DFT results

Formula & Symmetry & Case & Method & HSE06 band gap of the band structure used [eV] \\
\hline
trigonal O6 Si1 Zn4 & No. 143 & temperature: 300, bands: hse06, carriers: electrons, doping: 19 & r²SCAN's bands fitted to HSE06's (without spin-orbit coupling) & 3.89 \\